First-principles data

With r²SCAN, we obtain for YbGaAl (P63mc) a formation energy of -0.57 eV per atom.
With r²SCAN, we obtain for rubidium stannate (Cmc2₁) a density-of-states mass of the electrons of 0.42 mₑ, an electron mass in the lightest direction of 0.35 mₑ, an electron mass in the heaviest direction of 0.49 mₑ, an electrons' distance to the next band at their edge of 2.99 eV, a density-of-states mass of the holes of 5.54 mₑ and a hole mass in the lightest direction of 2.72 mₑ.
Calculations on Li₂CuSb (F-43m) (-1% [111] uniaxial strain) with GGA-PBEsol yield a hole mass (harmonic mean over directions) of 0.147 m_e, an energy relative to the unstrained cell of 0.790 meV/atom and a uniaxial stress, positive in tension of -1.488 GPa.
With r²SCAN, we obtain for RbSnAs (P63mc) a magnetic moment of 0.00 μB per atom.